| crystal | space group | functional | result |
|---|---|---|---|
| Zr3TaC | Pm-3m | DFT-PBEsol | volume of the conventional unit cell 91.68 Å³; number of formula units Z 1 |
| BaFe2CmO5 | P4/mmm | r²SCAN+U | volume of the conventional unit cell (9 atoms) 119.0 Å³ |
| Mg2ZnS3 | P3m1 | MACE-MPA-0 (machine-learned potential) | volume of the conventional unit cell 133.2 Å³; number of formula units Z 1 |
| LaBiAl2O6 | I-42m | PET-OMat-S (machine-learned potential) | volume of the conventional unit cell (Z = 2) 221.1 Å³ |
| Rh2NiAl3 | P2/m | DFT-HSE06 | volume of the conventional unit cell (Z = 1) 76.55 Å³; volume per atom 12.76 Å³ |
| HgZn4S5 | I-4m2 | Stillinger-Weber (force field) | volume of the conventional unit cell 415.5 Å³; number of formula units Z 2 |
| B1 LiCl | - | revPBE | volume of the conventional unit cell 144.3 Å³; number of formula units Z 4 |
| Ba3InS4Cl | I4/mcm | revPBE+D3 | volume of the conventional unit cell (36 atoms) 989.6 Å³; volume per atom 27.49 Å³ |